Calculated properties

Formula & Space group & Case & Method & Remark & Result \\
\hline
tetragonal In$_5$AgS$_4$Se$_4$ & P$\bar{4}$2m & zinc incorporated on the indium sublattice (next to 2 S and 2 Se), 1 in every 10 substituted & AM05 & doubtful: it includes the strain energy of another functional's geometry & substitutional energy 0.46 eV \\
cubic WSc$_2$H$_6$ & Fm$\bar{3}$m & - & DFT-r2SCAN & - & cohesive energy with SOC 3.74 eV per atom \\